First-principles data

| crystal | symmetry | theory | zero-point energy by r2SCAN [meV per atom] | top of the phonon spectrum by r2SCAN [cm⁻¹] | lowest phonon among the waves that double the cell (negative if imaginary) by r2SCAN [cm⁻¹] | ratio of the lowest phonon gap's upper edge to its lower (1 if there is no gap) by r2SCAN | root-mean-square displacement of Li along one axis at 0 K by r2SCAN [Å] | mean frequency of Li's vibrations by r2SCAN [cm⁻¹] |
|---|---|---|---|---|---|---|---|---|
| LiTl2CrF6 | P-3m1 | harmonic phonons (r²SCAN, with PBEsol+U's Born charges) | 42.2 | 562 | 18 | 1.18 | 0.1027 | 266 |